DFT results

At the PBEsol+DMFT level, Re2Pd5Cu (I4/mmm) shows a Sommerfeld constant of 31.816 mJ/(mol K²). At the PBEsol+DMFT level, Ni3S (C2/m) (at 15 GPa) shows a Sommerfeld constant of 13.144 mJ/(mol K²). At the PBEsol+DMFT level, a (001) surface slab of CoPt (about 7 Å thick, with Ni for the outermost Pt) shows a Sommerfeld constant of 100.34 mJ/(mol K²). At the PBEsol+DMFT level, V4Ru8GaSi3 (Pmmm) shows a Sommerfeld constant of 34.29 mJ/(mol K²). At the PBEsol+DMFT level, Ti8N3O2 (C2/m) shows a Sommerfeld constant of 21.52 mJ/(mol K²). At the PBEsol+DMFT level, TaNbWVS8 (Pmm2) shows a Sommerfeld constant of 30.56 mJ/(mol K²). According to PBEsol+DMFT, VGa (Cmcm) has a Sommerfeld constant of 3.728 mJ/(mol K²). According to PBEsol+DMFT, Ti4Ru2CoCu (Amm2) has a Sommerfeld constant of 17.064 mJ/(mol K²). According to PBEsol+DMFT, RuIrCuZn (F-43m) has a Sommerfeld constant of 8.712 mJ/(mol K²). At the PBEsol+DMFT level, RuCo4Si5 (Cmmm) shows a Sommerfeld constant of 35.63 mJ/(mol K²). At the PBEsol+DMFT level, Ir7Ni (Fm-3m) (+3% uniaxial strain along [110]) shows a Sommerfeld constant of 38.304 mJ/(mol K²). At the PBEsol+DMFT level, a (11-20)-oriented surface of Ir3Co (P-6m2) (5.4 Å film) shows a Sommerfeld constant of 46.96 mJ/(mol K²). According to PBEsol+DMFT, SrIrCoO6 (P312) has a Sommerfeld constant of 7.758 mJ/(mol K²). According to PBEsol+DMFT, ThCr2Si2-type SrCo2Si2 (-1% biaxial strain in the (001) plane) has a Sommerfeld constant of 4.660 mJ/(mol K²). At the PBEsol+DMFT level, Mg2CoSn (P6_3/mmc) shows a Sommerfeld constant of 7.344 mJ/(mol K²). At the PBEsol+DMFT level, ZrFe4Au (F-43m) (-0.5% biaxial strain in the (001) plane) shows a Sommerfeld constant of 191.40 mJ/(mol K²). At the PBEsol+DMFT level, TaCo2Al (Fm-3m) (-1% biaxial strain in the (001) plane) shows a Sommerfeld constant of 20.120 mJ/(mol K²). According to PBEsol+DMFT, VZn2Ga (C2/m) has a Sommerfeld constant of 4.228 mJ/(mol K²). At the PBEsol+DMFT level, CaCo5 (P6/mmm) (+2.4% shear strain between [11-20] and [1-100]) shows a Sommerfeld constant of 117.72 mJ/(mol K²). According to PBEsol+DMFT, Ta2NbS6 (Cm) has a Sommerfeld constant of 19.314 mJ/(mol K²). According to PBEsol+DMFT, a (10-10)-oriented surface of FeCo5 (P-3m1) (6.8 Å film) has a Sommerfeld constant of 108.42 mJ/(mol K²). Experimentally, NbTe2 (C2/m) has a Sommerfeld coefficient of 3 mJ/(mol K²). At the PBEsol+DMFT level, 1T-NbTe2 (P-3m1) shows a Sommerfeld constant of 6.192 mJ/(mol K²). At the PBEsol+DMFT level, TiRuSb2O8 (Amm2) (on the lattice of TiRuBi2O8) shows a Sommerfeld constant of 11.84 mJ/(mol K²). At the PBEsol+DMFT level, La3RhAl3Sn2 (P-62m) shows a Sommerfeld constant of 5.967 mJ/(mol K²).